In2SbAs (space group P-4m2)
functional: r²SCAN
cell volume: 254.3 Å³
number of atoms in the cell: 8

ordered RbIn₀.₅Ga₀.₅Se₂ (space group No. 121)
functional: PET-OMat-S (machine-learned potential)
conventional cell volume (16 atoms): 499.2 Å³